{"formula": "magnesium metaborate", "sg": "#14", "xc": "r²SCAN", "cell volume (Z = 8) [Å³]": 444.6, "volume per atom [Å³]": 7.940}
{"formula": "GeSSe", "sg": "#156", "xc": "MACE-MPA-0+D3(BJ) (machine-learned potential)", "cell volume [Å³]": 62.96, "number of formula units Z": 1}
{"formula": "TlInS2-II", "sg": "R-3m", "xc": "GGA-PBE", "cell volume (hexagonal axes) [Å³]": 300.9, "number of formula units Z": 3}
{"formula": "Ag2HgGeS2Se2", "sg": "#5", "xc": "GGA-PBEsol", "cell volume [Å³]": 383.4, "number of atoms in the cell": 16}
{"formula": "TiWTa2", "sg": "#15", "xc": "PET-OMAD-S (machine-learned potential)", "cell volume (16 atoms) [Å³]": 266.6, "volume per atom [Å³]": 16.66}
{"formula": "α-lithium iridate", "sg": "#12", "xc": "r²SCAN+rVV10", "cell volume [Å³]": 211.9, "number of atoms in the cell": 24}
{"formula": "Ta3Ge", "sg": "P42/n", "xc": "GGA-PBEsol", "cell volume (Z = 8) [Å³]": 543.0}
{"formula": "Zn4SSeTe2", "sg": "#160", "xc": "LDA", "cell volume (hexagonal axes) [Å³]": 580.7, "number of formula units Z": 3, "volume per atom [Å³]": 24.20}
{"formula": "Cu2Fe4V6O17", "sg": "#8", "xc": "PBE+U", "cell volume (58 atoms) [Å³]": 847.4}
{"formula": "Cd4MgSTe4", "sg": "#1", "xc": "PET-OMat-S+D3(BJ) (machine-learned potential)", "cell volume [Å³]": 320.6, "number of atoms in the cell": 10, "volume per atom [Å³]": 32.06}
{"formula": "ZnZr(BO3)2", "sg": "R-3", "xc": "HSE", "cell volume (hexagonal axes, 30 atoms) [Å³]": 298.8}
{"formula": "MgZn3S2Se2", "sg": "#160", "xc": "MACE-MPA-0 (machine-learned potential)", "cell volume (hexagonal axes, 24 atoms) [Å³]": 546.2}
{"formula": "TaMo7", "sg": "#65", "xc": "r²SCAN", "cell volume [Å³]": 254.1, "number of atoms in the cell": 16}
{"formula": "Mg15BeO16", "sg": "#8", "xc": "r²SCAN0", "cell volume [Å³]": 578.6, "number of atoms in the cell": 64}
{"formula": "zinc-blende copper(II) oxide", "xc": "GGA-PBEsol", "cell volume (8 atoms) [Å³]": 88.35}
{"formula": "PdNi3", "sg": "#123", "xc": "MEAM (force field)", "cell volume (8 atoms) [Å³]": 96.35}